CoBi2O6 [P-31m] was studied in PET-OMat-S (machine-learned potential), where its elastic stiffness coefficient c44 equals 37.48 GPa, its Poisson's ratio (Hill) equals 0.324, its speed of sound (longitudinal, polycrystalline) equals 4.382 km s⁻¹, its speed of sound (shear waves, polycrystal) equals 2.236 km s⁻¹ and its elastic Debye temperature θD equals 315.0 K.
Within HSE06 hybrid DFT, NiAgAl2 [Fm-3m] is found to have an elastic stiffness coefficient c44 of 74.72 GPa, a Poisson's ratio (Hill) of 0.354, a speed of sound (longitudinal, polycrystalline) of 5.433 km s⁻¹, a speed of sound (shear waves, polycrystal) of 2.580 km s⁻¹ and an elastic Debye temperature θD of 359.3 K.
CuGaSiTe4 [I-4] (on the lattice of CuInSiTe4) was studied in MACE-MPA-0 (machine-learned potential), where its elastic stiffness coefficient c44 equals 20.64 GPa, its Poisson's ratio (Hill) equals 0.200, its speed of sound (longitudinal, polycrystalline) equals 2.908 km s⁻¹, its speed of sound (shear waves, polycrystal) equals 1.780 km s⁻¹ and its elastic Debye temperature θD equals 183.8 K.